At the r2SCAN level, InZnAu14 [P4/mmm] shows an Au 5d PDOS at E_F (states/eV/Au atom) of 0.10, a Zn 3d PDOS at E_F (states/eV/Zn atom) of 0.004, an In 5s PDOS at E_F (states/eV/In atom) of 0.11 and an In 5p PDOS at E_F (states/eV/In atom) of 0.48.